{"formula": "epidote (Ca2FeAl2Si3O12(OH))", "xc": "r2SCAN+U", "per-atom electron population of the occupied Si(3p) states": 0.9, "Si 3p-band center vs. VBM (occupied states) [eV]": -4.65, "per-atom electron population of the occupied O(2p) states": 5.2, "O 2p-band center vs. VBM (occupied states) [eV]": -3.01}